formula, space group, functional, result
Sr(BF4)(PF6), P-62m, r²SCAN, electron effective mass in the ab plane 0.67 m_e; effective electron mass in the c direction 0.63 m_e
Gd2HfO5, C2/c, r²SCAN, m_e* along b 1.7 m_e; out-of-plane (⊥ ab) electron effective mass m* 2.2 m_e; m_e* along a 2.4 m_e
Sc4Zr3O12, P1, r²SCAN, m_e* at 21° from [10−1] 3.8 m_e; electron effective mass m_e* (18° off the b-axis) 4.3 m_e; m_e* at 20° from [111] 7.6 m_e
tetragonal NPaS, P4/nmm, r²SCAN, electron effective mass in the ab plane 0.72 m_e; effective electron mass in the c direction 1.8 m_e
monoclinic CaO10S3, P21/c, r²SCAN, electron effective mass m_e* at 15° from the (001) normal 0.93 m_e; m_e* along b 1.1 m_e; electron effective mass at 15° from the a axis 1.2 m_e
Tl2HgCl2F2, I4/mmm, r2SCAN+rVV10, electron effective mass in the ab plane 0.93 m_e; effective electron mass in the c direction 0.21 m_e
orthorhombic ClGaS, Pmn21, r2SCAN+rVV10, m_e* along a 0.26 m_e; effective electron mass in the c direction 0.58 m_e; m_e* along b 0.67 m_e
monoclinic Cr4NiO8Zn, Cm, r2SCAN+U, electron effective mass at 2° from the a axis 7.7 m_e; m_e* along b 16 m_e
monoclinic As4Ge2Sr3, C2/c, r2SCAN+rVV10, m_e* along b 0.32 m_e; m_e* along [10−1] 0.49 m_e; m_e* at 16° from [101] 1.7 m_e
K3Gd(C2O4)3·3H2O, P-1, r2SCAN+rVV10, effective electron mass in the c direction 10 m_e
Cs2NaZrOF5, I4mm, r²SCAN, electron effective mass in the ab plane 8.6 m_e; effective electron mass in the c direction 18 m_e
KCeI4, C2/m, r2SCAN+rVV10, m_e* along b 9.4 m_e
trigonal AlF6InMg, P312, r²SCAN, electron effective mass in the ab plane 0.75 m_e; effective electron mass in the c direction 1.6 m_e
orthorhombic CuLiS2Tl2, Ibam, r2SCAN+rVV10, m_e* along a 0.19 m_e; m_e* along b 0.38 m_e; effective electron mass in the c direction 0.66 m_e
triclinic H20N8O12P4, P-1, r2SCAN+rVV10, m_e* at 10° from [1−10] 0.58 m_e; m_e* at 5° from [110] 0.96 m_e; electron effective mass m_e* at 11° from the (001) normal 1.3 m_e
monoclinic MnNa2O8SrV2, P21/c, r2SCAN+U, effective electron mass in the c direction 5.5 m_e; m_e* along b 9.1 m_e